Calculated properties

- LiN3Ta2 (Immm): r²SCAN unit cell volume 119.4 Å³, number of formula units Z 2, volume per atom 9.950 Å³
- AsB4P3 (Amm2): GFN1-xTB (tight binding) unit cell volume 196.1 Å³, number of formula units Z 2
- rock-salt HNi: r²SCAN cell volume 49.84 Å³, number of formula units Z 4
- Al2SrTe4 (I422): rev-vdW-DF2 conventional cell volume 467.1 Å³, number of formula units Z 2
- CuHf2Pd (Fm-3m): PBE cell volume 285.4 Å³, number of formula units Z 4
- GaN2Y (P4/mmm): PW91 volume of the conventional unit cell (4 atoms) 51.42 Å³, volume per atom 12.86 Å³
- Cs3FH4Ni (P4/mmm): r2SCAN+rVV10 unit cell volume (Z = 1) 189.0 Å³
- MnAlCl6 (C2/m): r2SCAN+rVV10 unit cell volume 713.4 Å³, number of atoms in the cell 32
- CaIn2Pb4 (P-1): r²SCAN conventional cell volume 206.4 Å³, number of formula units Z 1, volume per atom 29.49 Å³
- NbS2 (P-6m2): rev-vdW-DF2 conventional cell volume 229.1 Å³, number of formula units Z 4
- BaCa4F12Sr (C2/m): LDA cell volume 503.6 Å³, number of atoms in the cell 36
- HgO (R3m): SCAN+rVV10 unit cell volume (hexagonal axes) 308.9 Å³, number of formula units Z 9
- Cl6HgRbRh (P312): r2SCAN+rVV10 cell volume (9 atoms) 263.8 Å³
- O12W5 (P2_13): r2SCAN+U cell volume 1318 Å³, number of formula units Z 4
- Cl5Rb2Ti (P4/mmm): PBEsol conventional cell volume (8 atoms) 237.8 Å³
- Ag2IrZn8 (Immm): PET-MAD-S 1.6 (machine-learned potential) volume of the conventional unit cell (22 atoms) 324.9 Å³